First-principles data

| compound | symmetry | method | result |
|---|---|---|---|
| CuFe2O12P3 | C2/c | r²SCAN+U | field gradient Vzz (Cu) -21.8 ×10²¹ V/m²; field gradient's asymmetry (Cu) 0.21; quadrupole coupling size (Cu) 116 MHz; highest NQR line (Cu) 58.5 MHz; field gradient Vzz (Fe) 2.68 ×10²¹ V/m²; field gradient's asymmetry (Fe) 0.58 |
| Cu2In3Sr | P6/mmm | r²SCAN | mean interband ε2 from 800 to 2500 nm 33 |
| Cs2Pd3Po4 | Fmmm | r²SCAN+rVV10 | calculated least direct gap 0.32 eV; calculated band gap with spin-orbit coupling 0.21 eV |
| Cs2Rb3IrO6 | C2/m | r²SCAN | plasma frequency 0.76 eV; rms Fermi velocity 0.89 ×10⁵ m/s; resistivity times mean free path 83.5 ×10⁻¹⁶ Ω m²; lowest plasma frequency 0.51 eV; highest plasma frequency 1.03 eV; resistivity times mean free path along best axis 51.1 ×10⁻¹⁶ Ω m² |